Calculated properties

* Ti4CuGa5 [P4/m]: DFT (r2SCAN) Ti–Cu nearest-neighbor distance 2.69 Å, Ti–Ga nearest-neighbor distance 2.72 Å, Ga–Ga nearest-neighbor distance 2.76 Å
* PuB4 [P4/mbm]: DFT (r2SCAN) B–B nearest-neighbor distance 1.63 Å, Pu–B nearest-neighbor distance 2.72 Å
* RbMnHfS3 [Cmcm]: DFT (r2SCAN) Mn–S nearest-neighbor distance 2.32 Å, Hf–S nearest-neighbor distance 2.61 Å, Rb–S nearest-neighbor distance 3.32 Å
* Ba2ScNpS6 [P21/c]: r²SCAN+rVV10 Sc–S nearest-neighbor distance 2.55 Å, Np–S nearest-neighbor distance 2.59 Å, Ba–S nearest-neighbor distance 3.16 Å
* YPt2Zn [R-3m]: DFT (r2SCAN) Pt–Zn nearest-neighbor distance 2.60 Å, Y–Pt nearest-neighbor distance 2.94 Å
* Y4AgAu2 [R-3m]: DFT (r2SCAN) Y–Au nearest-neighbor distance 2.97 Å, Y–Ag nearest-neighbor distance 3.10 Å
* Li2S2O6·2H2O [Pnma]: r²SCAN+rVV10 H–O nearest-neighbor distance 0.97 Å, S–O nearest-neighbor distance 1.45 Å, Li–O nearest-neighbor distance 2.04 Å
* C12H14N2O2S2 [P-1]: r²SCAN+rVV10 H–N nearest-neighbor distance 1.02 Å, C–H nearest-neighbor distance 1.08 Å, C–O nearest-neighbor distance 1.23 Å, C–N nearest-neighbor distance 1.33 Å, C–C nearest-neighbor distance 1.36 Å, C–S nearest-neighbor distance 1.68 Å
* La3BiO3 [C2/m]: DFT (r2SCAN) La–O nearest-neighbor distance 2.34 Å, La–Bi nearest-neighbor distance 3.40 Å
* ordered Co3Ge0.5Si0.5 [P4/mmm]: DFT (r2SCAN) Co–Co nearest-neighbor distance 2.41 Å, Co–Si nearest-neighbor distance 2.41 Å, Co–Ge nearest-neighbor distance 2.47 Å
* ScMgCu2 [P4/mmm]: DFT (r2SCAN) Sc–Cu nearest-neighbor distance 2.75 Å, Mg–Cu nearest-neighbor distance 2.77 Å
* LaSi5 [Immm]: DFT (r2SCAN) Si–Si nearest-neighbor distance 2.35 Å, La–Si nearest-neighbor distance 3.14 Å
* Sc4Ru7Ge6 [Im-3m]: DFT (r2SCAN) Ru–Ge nearest-neighbor distance 2.52 Å, Sc–Ru nearest-neighbor distance 2.87 Å
* Ba3Ge4P6 [P21/m]: r²SCAN+rVV10 Ge–P nearest-neighbor distance 2.31 Å, Ba–P nearest-neighbor distance 3.15 Å
* ScHfB4 [Immm]: DFT (r2SCAN) B–B nearest-neighbor distance 1.81 Å, Sc–B nearest-neighbor distance 2.51 Å, Hf–B nearest-neighbor distance 2.52 Å
* Ta2MoS6 [C2/m]: r²SCAN+rVV10 Ta–S nearest-neighbor distance 2.36 Å, Mo–S nearest-neighbor distance 2.46 Å